Simulation summary

Calculations on MgNi4Al3 (R-3m) with r2SCAN yield a lightness (L*) of 69, a CIELAB a* of 7, a color parameter b* of -9 and a C* (CIELAB color) of 11.
Calculations on Ca2Ni4GeSi (P-3m1) with r2SCAN (remark: metallic, and in good metals electrons carry most of the heat) yield a bulk modulus divided by modulus of rigidity of 2.02, a longitudinal speed of sound of 5.30 km/s, a sound velocity vT (shear mode) of 2.90 km/s, an average sound velocity of 3.23 km/s, a Debye temperature θD of 374 K and a minimum lattice contribution to the thermal conductivity of 0.93 W m-1 K-1.
Calculations on Y2Co3Si5 (C2/c) with r2SCAN yield a C11 of 281 GPa, a C12 of 112 GPa, a C13 of 69.4 GPa, a C22 of 252 GPa, a C23 of 89.9 GPa and a C33 of 258 GPa.
Calculations on tetragonal MnNiGa2 (P4/mmm) with r2SCAN yield a net magnetization of 0.69 T and an electron spin polarisation at εF of 8 %.
With HSE06, we obtain for the (0 0 1) face of tetragonal BaPt4Si4 (I4/m) (6.9-Å-thick slab) an electronic density of states near the Fermi level (within about 0.2 eV) of 0.394 states/eV per atom.
Calculations on Ag12Zn2Ga5 (C2/m) with r2SCAN yield a ρλ product along the least favorable axis of 14.3 ×10⁻¹⁶ Ω m².
Calculations on monoclinic BaNi2Sn2 (C2/m) with r2SCAN yield a zz component of the Ba electric-field-gradient tensor in its principal axis system of -10.4 ×10²¹ V/m², a η of the EFG at Ba of 0.28, a size of the Ba NMR quadrupolar coupling CQ of 59.3 MHz, a max. NQR freq. (Ba) of 30.1 MHz, a zz component of the Ni electric-field-gradient tensor in its principal axis system of -2.17 ×10²¹ V/m² and a η of the EFG at Ni of 0.90.
Calculations on fangite (Tl3AsS4) with PBEsol yield a formation energy of -0.27 eV per atom.